Simulation summary

formula & symmetry & system & functional & result \\
\hline
triclinic Fe$_2$O(SO$_4$)$_2$(OH)·H$_2$O & P1 & - & r2SCAN+U & D$_{calc}$ 2.74 g/cm^3; formation energy with respect to competing phases 111 meV/atom \\
InAlN2 & R3m & -1.5% biaxial strain in the (0001) plane & PET-OMAD-S+D3(BJ) (machine-learned potential) & volume per atom 12 Å^3/atom \\